Computed values

wurtzite MgTe by PBEsol → S at 298.15 K 78.26 J/(mol K); vs measured: standard entropy = 74.5 J/(mol K) (hexagonal, 298 K)
intermetallic AgAl [I4₁/amd] by PET-OMAD-S (machine-learned potential) → S at 298.15 K 72.52 J/(mol K)
InB₂N₃ [P3m1] by PET-OMAD-S (machine-learned potential) → S at 298.15 K 66.96 J/(mol K)
intermetallic LiMg [P-6m2] by PET-OMAD-S (machine-learned potential) → S at 298.15 K 56.30 J/(mol K)
wurtzite InN [P6₃mc], 3 GPa by PBEsol → S at 298.15 K 45.40 J/(mol K); vs measured: InN (hexagonal, P63mc) at ambient pressure: standard entropy = 43.5 J/(mol K) (298 K)
In₂AlN₃ (indium aluminum nitride) [P-3m1] by PBEsol → S at 298.15 K 120.66 J/(mol K)
intermetallic RhAl [P6₃/mmc] by PET-OMAD-S (machine-learned potential) → S at 298.15 K 55.32 J/(mol K)
Ga2NP [P3m1] by PET-OMAD-S (machine-learned potential) → S at 298.15 K 91.40 J/(mol K)
InGaN₂ (indium gallium nitride) [R3m] by PET-OMAD-S (machine-learned potential) → S at 298.15 K 80.08 J/(mol K)
AlB2-type YB₂, 12 GPa by PET-OMAD-S (machine-learned potential) → S at 298.15 K 41.61 J/(mol K)
alpha-AlF₃ [R-3c] by PBEsol → S at 298.15 K 68.52 J/(mol K); vs measured: standard entropy = 66.4 J/(mol K) (hexagonal, 298 K)
hcp Ag [P6₃/mmc], relaxed from hcp by PBEsol → S at 298.15 K 41.78 J/(mol K); vs measured: Ag (Fm-3m): standard entropy = 10.2 cal/(mol K) (298 K, heat capacity integration)